Simulation summary

Compound, Symmetry, Case, Functional, Remark, Result, lab value
ScZrZn2, Cmcm, -, r²SCAN, -, states at the Fermi level 0.63 per eV per atom, -
Al12PdSc4, Im-3m, -, r²SCAN, -, formation energy -0.52 eV per atom, -
ordered Mg0.5Zn0.5Se, Pmn21, temperature: 300 K, r²SCAN+rVV10, -, median free path (heat carriers) 86 nm; median speed (heat carriers) 2.0 km/s; median lifetime (heat carriers) 45 ps, -
A15 SnTa3, -, -, PBEsol + SOC, -, plasma energy 3.6 eV; root mean square Fermi speed 0.22 ×10⁶ m/s; states of both spins at Fermi level 1.84 per eV per atom; electron phonon coupling lambda 2.13; transport electron phonon coupling 2.35; phonon energy below which half of the transport coupling lies 11 meV, -
SrCO3, R3m, +1% uniaxial deformation along [1-100], GGA-PBEsol, -, lowest optical phonon at the zone centre (negative if imaginary) 118.3 cm⁻¹; mean electronic relative permittivity 2.902; long-wavelength refractive index (mean over directions) 1.704, unstrained SrCO3 (Pnma): refractive index = 1.61 (at 589 nm)
Nb2Fe2BaO9, Fmm2, -, r²SCAN+U, has imaginary modes, most imaginary phonon frequency -71 cm-1; highest phonon frequency 968 cm-1, -
Cu2Gd2O2SeS, P4mm, -, r²SCAN, -, energy above hull 22 meV/atom; cohesive energy 5.55 eV/atom; density 7.54 g/cm³, -
AlSrSiH, P3m1, -, r²SCAN, -, field gradient Vzz (Sr) 2.48 ×10²¹ V/m²; field gradient's asymmetry (Sr) 0.00; quadrupole coupling size (Sr) 18.3 MHz; highest NQR line (Sr) 3.05 MHz; field gradient Vzz (Al) 1.84 ×10²¹ V/m²; field gradient's asymmetry (Al) 0.00, -
NpCsF6, R-3, -, r²SCAN+U, -, magnetisation 0.15 T, -
BiCu2Pd, P3, -, r²SCAN+rVV10, -, formation energy 0.00 eV per atom, -
LiMn2ZrSe6, P-3m1, -, r²SCAN+rVV10, -, field gradient's asymmetry (Zr) 0.00; quadrupole coupling size (Zr) 13.0 MHz; highest NQR line (Zr) 3.90 MHz, -
delta′-NbN, -, temperature: 600 K, r²SCAN, -, frequency below which heat is carried in 100 nm grains (50%) 190 cm-1; frequency below which heat is carried in 100 nm grains (90%) 259 cm-1, -
In3Pd4Sr2, Cmce, -, r²SCAN, -, nearest neighbours (Pd–In) 2.72 Å; nearest neighbours (Sr–Pd) 3.04 Å, -
TaMnCa2O6, P21/m, -, r²SCAN+U, -, largest spin moment within a sphere 3.39 μB; best other order less best altermagnet -17 meV per magnetic atom, -
RhZrB4, Pbam, -, r²SCAN, -, elastic constant (C11) 486 GPa; elastic constant (C12) 162 GPa; elastic constant (C13) 145 GPa; elastic constant (C22) 517 GPa; elastic constant (C23) 140 GPa; elastic constant (C33) 452 GPa, -
Co2CaGeC, Cmcm, -, r²SCAN, -, states at the Fermi level 0.45 per eV per atom, -